Computed values

Calculations on Sc2FeCo3 (R-3m) (+1.6% biaxial strain in the (0001) plane) with WC yield a N(E) within ~0.2 eV of E_F of 1.120 states/eV per atom, a spin polarization ratio near the Fermi energy of -19.67 % and a highest spin moment of any atom of 1.998 μ_B.
With r2SCAN+rVV10, we obtain for ordered Mg0.5Cd0.5Te (Amm2) a C44 of 12.2 GPa, a C55 of 12.4 GPa and a C66 of 7.2 GPa.
With HSE06, we obtain for ScGe (Cmcm) a lowest optical-branch frequency at the BZ center (negative for an imaginary mode) of 115.6 cm^-1.
With r2SCAN+U+rVV10, we obtain for TlCrTiCl6 (C2/c) a net magnetization of 0.56 μB/atom.
Calculations on NiGeTeO6 (P312) with r2SCAN+U yield a modulus of rigidity (G) of 82 GPa and a Young's modulus of elasticity of 211 GPa.
Calculations on La2PtAl6Si4 (R-3m) with r2SCAN yield a heat of formation of -0.61 eV atom⁻¹.
Calculations on 121Sb Mössbauer spectroscopy of Ag6SnSb (Pmm2) with r2SCAN yield a Sb isomer shift relative to InSb of -1.53 mm/s, a quadrupolar coupling constant at the Sb nucleus of 1.34 mm/s, a V_zz at the Sb nucleus of -3.05 ×10²¹ V/m² and an electric field gradient asymmetry η at the antimony nucleus of 0.11.
Calculations on CdRh2Sn (Fm-3m) with HISS yield a lowest optical-branch frequency at the BZ center (negative for an imaginary mode) of 146.3 cm^-1.
With r2SCAN with HSE06 band edges, we obtain for H_i in Sr6CaZr(BO3)6 (R-3) a transition level (+1/−1) above E_v of 3.71 eV and a transition level (+1/−1) below E_c of 2.38 eV.
Calculations on Ag2Zn3 (C2/m) with r2SCAN yield a calculated energy gap of 0.00 eV.
Calculations on CaRuSb2 (P4/nmm) with r2SCAN yield a Ru–Sb nearest-neighbor distance of 2.59 Å, a shortest Sb–Sb bond length of 3.09 Å and a Ca–Sb nearest-neighbor distance of 3.29 Å.
With LDA, we obtain for Ge_As (site 1 of 2) in Al3PAs2 (P6_3mc) (1 in 16) (remark: doubtful: it includes the strain energy of another functional's geometry) a substitution energy of 1.81 eV.
Calculations on WC-type ZrS (P-6m2) (+2% biaxial strain in the (10-10) plane) with PET-OMAD-S (machine-learned potential) yield a lowest optical-branch frequency at the BZ center (negative for an imaginary mode) of 299.7 cm^-1.
With r2SCANh, we obtain for V_P^× (site 4 of 4) in In2GaBP4 (Pm) (32-atom cell) (remark: doubtful) a net spin magnetization integrated over the cell of 1 μ_B.
Calculations on Fr3RhCl6 (C2/m) with r2SCAN+rVV10 yield a heat of formation of -1.75 eV atom⁻¹.
With r2SCAN, we obtain for Ag2InSn2 (P-1) a shortest Ag–Ag bond length of 2.81 Å, an Ag–In nearest-neighbor distance of 2.82 Å and an Ag–Sn nearest-neighbor distance of 2.86 Å.
With r2SCAN+rVV10, we obtain for Bi2TeS2 (R-3m) a C11 of 82.5 GPa, a C12 of 29.4 GPa, a C13 of 20.3 GPa, a C33 of 34.7 GPa, a C44 of 18.9 GPa and a C14 of -9.8 GPa.
Calculations on C12H8Br2O4S2 (C2/c) with r2SCAN+rVV10 yield a heat of formation of -0.14 eV atom⁻¹.
Calculations on W4Mo5Cr (P4/mmm) with r2SCAN yield a real part of the relative permittivity at 633 nm of 2.1 and an ε″(633 nm) of 30.
With r2SCAN, we obtain for Ba8Bi4O17 (Cm) a volumetric mass density of 7.01 g/cm³.
Calculations on MoMgZn2 (P4/mmm) with PET-OMat-S (machine-learned potential) yield a heat of formation of 0.10 eV atom⁻¹.
With r2SCAN+rVV10 with HSE06 band edges, we obtain for Ni_Zn in ordered ZnTe0.5Se0.5 (P-4m2) an acceptor level (0/−1) above E_v of 1.44 eV and an acceptor level (0/−1) below E_c of 0.55 eV.
Calculations on Fr2TlAlH6 (Fm-3m) with HSE06 yield a calculated energy gap of 1.74 eV.
Calculations on ZnBeP2ON4 (Cmc21) with r2SCAN yield an average volume per atom of 9.6 Å3/atom.